Ba3SiO [Pnma], temperature: 300
functional: r2SCAN+rVV10
lattice contribution to the thermal conductivity at 300 K, maximized over direction (Boltzmann equation, r2SCAN functional): 1.53 W/m·K
isotope-pure κ_ph at T = 300 K, averaged over directions (BTE, r2SCAN): 1.48 W/m·K
mode-averaged phonon linewidth normalized by frequency at 300 K in r2SCAN with van der Waals corrections: 4.9 %
proportion of κ_lat due to interband phonon tunnelling at 300 K (r2SCAN with vdW interactions): 17 %
4-phonon to total scattering rate ratio for heat-carrying modes (phonon BTE, r2SCAN, 300 K): 13 %
phonon MFP at 50% of cumulative κ_L at 300 K from the Boltzmann transport equation with r2SCAN: 7.9 nm

Na2CdCl4 [Pbam], temperature: 300
functional: r2SCAN+rVV10
lattice contribution to the thermal conductivity at 300 K, maximized over direction (Boltzmann equation, r2SCAN functional): 1.47 W/m·K
lowest principal lattice thermal conductivity at 300 K from the phonon Boltzmann equation with r2SCAN force constants: 0.93 W/m·K
max-to-min anisotropy ratio of the phonon thermal conductivity at 300 K from r²SCAN BTE calculations: 1.59
isotope-pure κ_ph at T = 300 K, averaged over directions (BTE, r2SCAN): 1.12 W/m·K
mode-averaged phonon linewidth normalized by frequency at 300 K in r2SCAN with van der Waals corrections: 7.0 %
proportion of κ_lat due to interband phonon tunnelling at 300 K (r2SCAN with vdW interactions): 26 %